Simulation summary

Q: What does DFT-HSE06 give for hexagonal close-packed Tm?
A: The B0 is 46 GPa.
In experiments on it, the bulk modulus is 44.5 GPa (hexagonal).

Q: What does r2SCAN+rVV10 give for Bi₄CuSnIr₇Se₁₁ in R3?
A: The B0 is 129 GPa.

Q: What does DFT-r2SCAN give for La₃NiRh₂In₂Sn in Amm2?
A: The B0 is 89 GPa.

Task: estimate the DFT-r2SCAN result for Ti₃Rh₂Pt in P4/mmm.
Answer: B0 197 GPa

Q: What does DFT-r2SCAN give for CsTlP₂S₆ in Imm2?
A: The B0 is 10 GPa.

Task: estimate the DFT-HSE06 result for Y2NiZn in P4/mmm.
Answer: B0 72 GPa

Q: What does DFT-r2SCAN give for Ni₃Sn₄ in C2/m?
A: The B0 is 113 GPa.

Task: estimate the DFT-PBEsol result for Mg3RhCu2 in P4/mmm.
Answer: B0 89 GPa